- ZrCs2O2F2 (I4/mmm): HSE06 calculated least direct gap 5.15 eV
- PdRuZr2 (Fm-3m): PBEsol phonon-limited resistivity at 300 K along the best direction 32.06 μΩ cm, ratio of the highest to the lowest resistivity by direction 1.00, phonon-limited resistivity at 77 K by Ziman's formula 6.49 μΩ cm, rise of the phonon-limited resistivity with temperature at 300 K 0.35 % per K, Drude lifetime of the electrons at 300 K 4.7 fs, plasma energy in PBEsol 5.69 eV